DFT results

PtS2/W0.25Mo0.75S2 bilayer | r2SCAN+rVV10 with HSE06 band edges (remark: this method failed a lab check: barrier for holes) | hole barrier from the lower sheet into the upper 0.742 eV
BiOCl on HfNI | r2SCAN+rVV10 with HSE06 band edges (remark: this method failed a lab check: barrier for holes) | hole barrier from the lower sheet into the upper 2.99 eV
MgAl2Se4/WSi2N4 bilayer | r2SCAN+rVV10 with HSE06 band edges (remark: this method failed a lab check: barrier for holes) | hole barrier from the lower sheet into the upper -0.340 eV
BN/ZrSeS bilayer | r2SCAN+rVV10 with HSE06 band edges (remark: this method failed a lab check: barrier for holes) | hole barrier from the lower sheet into the upper 0.444 eV
MoSSe on ZrSe2 | r2SCAN+rVV10 with HSE06 band edges (remark: this method failed a lab check: barrier for holes) | hole barrier from the lower sheet into the upper -0.355 eV
BiOCl/Sb2Te3 bilayer | r2SCAN+rVV10 with HSE06 band edges (remark: this method failed a lab check: barrier for holes) | hole barrier from the lower sheet into the upper 3.00 eV
PtSe2/InSe bilayer | r2SCAN+rVV10 with HSE06 band edges (remark: this method failed a lab check: barrier for holes) | hole barrier from the lower sheet into the upper -0.606 eV
HfS2 on Bi2Te2S | r2SCAN+rVV10 with HSE06 band edges (remark: this method failed a lab check: barrier for holes) | hole barrier from the lower sheet into the upper 1.16 eV
SiH on WSe2 | r2SCAN+rVV10 with HSE06 band edges (remark: this method failed a lab check: barrier for holes) | hole barrier from the lower sheet into the upper 0.296 eV
W0.75Mo0.25Te2/PtSe2 bilayer | r2SCAN+rVV10 with HSE06 band edges (remark: this method failed a lab check: barrier for holes) | hole barrier from the lower sheet into the upper -0.872 eV
MoSeTe/MoSi2N4 bilayer | r2SCAN+rVV10 with HSE06 band edges (remark: this method failed a lab check: barrier for holes) | hole barrier from the lower sheet into the upper -1.033 eV
WSSe/HfSSe bilayer | r2SCAN+rVV10 with HSE06 band edges (remark: this method failed a lab check: barrier for holes) | hole barrier from the lower sheet into the upper -0.944 eV
HfNCl/BiOBr bilayer | r2SCAN+rVV10 with HSE06 band edges (remark: this method failed a lab check: barrier for holes) | hole barrier from the lower sheet into the upper -0.471 eV
MoSSe on HfSe2 | r2SCAN+rVV10 with HSE06 band edges (remark: this method failed a lab check: barrier for holes) | hole barrier from the lower sheet into the upper -0.269 eV
HfNCl on MgAl2S4 | r2SCAN+rVV10 with HSE06 band edges (remark: this method failed a lab check: barrier for holes) | hole barrier from the lower sheet into the upper 1.54 eV
MgI2/GaS bilayer | r2SCAN+rVV10 with HSE06 band edges (remark: this method failed a lab check: barrier for holes) | hole barrier from the lower sheet into the upper -0.0679 eV
SnS2/SnSe2 bilayer | r2SCAN+rVV10 with HSE06 band edges (remark: this method failed a lab check: barrier for holes) | hole barrier from the lower sheet into the upper 0.870 eV